Computed values

Q: What does r2SCAN+rVV10 give for strontium dibromide (SrBr₂) [No. 62]?
A: The volume of the unit cell is 409.0 Å³ and the number of atoms in the cell is 12.

Q: What does PBEsol give for CsRbH₂ [No. 123]?
A: The volume of the conventional unit cell is 114.7 Å³, the number of atoms in the cell is 4 and the volume per atom is 28.66 Å³.

Task: estimate the optPBE-vdW result for Ba₂Rh [No. 225].
Answer: volume of the conventional unit cell 433.8 Å³, number of formula units Z 4 and volume per atom 36.15 Å³

Q: What does r2SCAN give for HgRh₂S₄ [No. 227]?
A: The cell volume (56 atoms) is 1065 Å³.